Computed values

According to PBE+D3, CaTlBi (space group F-43m) has a unit cell volume of 413.7 Å³, a number of atoms in the cell of 12 and a volume per atom of 34.47 Å³.
At the r²SCAN+D4 level, GaAl2Se3 (space group P-3) shows a unit cell volume of 301.4 Å³ and a number of formula units Z of 2.
At the PET-MAD-S 1.6 (machine-learned potential) level, SnHg4SeTe4 (space group I4/mmm) shows a unit cell volume (20 atoms) of 566.1 Å³.
At the r²SCAN+U level, Y3VO6 (space group Ia-3) shows a unit cell volume of 1099 Å³ and a number of atoms in the cell of 80.
At the SevenNet-0 (machine-learned potential) level, ZrNb2Si2C5 (space group P3m1) shows a unit cell volume (Z = 1) of 130.7 Å³ and a volume per atom of 13.07 Å³.
At the r²SCAN+rVV10 level, Cu2B2SeS3 (space group C2) shows a unit cell volume of 233.4 Å³ and a number of formula units Z of 2.
At the MACE-MPA-0 (machine-learned potential) level, Ag2AuCu5 (space group Immm) shows a unit cell volume (Z = 4) of 459.0 Å³ and a volume per atom of 14.34 Å³.
At the PBEsol level, LuIn3 (space group Pm-3m) shows a unit cell volume (Z = 1) of 92.74 Å³ and a volume per atom of 23.19 Å³.
At the r2SCAN level, rhombohedral Mn5Al8 shows a unit cell volume (hexagonal axes) of 1129 Å³ and a number of atoms in the cell of 78.
At the PBEsol level, CsTlTiF6 (space group P3m1) shows a unit cell volume (Z = 1) of 162.0 Å³ and a volume per atom of 18.00 Å³.
According to PBEsol, KCu4S3 (space group P4/mmm) has a unit cell volume (Z = 1) of 133.6 Å³.
At the SevenNet-l3i5 (machine-learned potential) level, CaSn2O5 (space group Cmcm) shows a unit cell volume (Z = 4) of 474.1 Å³.
According to r2SCAN, NiPtCuAl3 (space group Pmm2) has a unit cell volume of 95.66 Å³, a number of formula units Z of 1 and a volume per atom of 15.94 Å³.
According to EAM (force field), Ag5Al6 (space group C2/m) has a unit cell volume of 367.4 Å³ and a number of formula units Z of 2.
According to r2SCAN, La2O2(CO3) (space group Cmcm) has a unit cell volume of 461.1 Å³ and a number of formula units Z of 4.
According to PET-OMAD-S (machine-learned potential), Li2TaSbO6 (space group P4/m) has a unit cell volume (10 atoms) of 112.5 Å³.
At the r2SCAN level, Mo2WAl3O12 (space group C2/m) shows a unit cell volume (Z = 2) of 360.0 Å³.
At the r2SCAN level, GeSi5 (space group P2/c) shows a unit cell volume (12 atoms) of 246.4 Å³.
At the r2SCAN level, Y4SbPS2 (space group P2/m) shows a unit cell volume of 190.1 Å³ and a number of atoms in the cell of 8.
At the PBEsol level, YPSe (space group P2_1/m) shows a unit cell volume of 122.1 Å³, a number of atoms in the cell of 6 and a volume per atom of 20.34 Å³.
According to r2SCAN, TaVMoO8 (space group Cm) has a unit cell volume of 293.6 Å³ and a number of formula units Z of 2.
According to ωB97X, Ca2FeO3 (space group P-3m1) has a unit cell volume (Z = 1) of 76.05 Å³.
At the PET-OMat-S (machine-learned potential) level, hexagonal La2O3 (space group P-3m1) shows a unit cell volume (5 atoms) of 82.94 Å³.
At the r2SCAN level, Ag2CuAsS4 (space group I-42m) shows a unit cell volume (16 atoms) of 335.3 Å³ and a volume per atom of 20.96 Å³.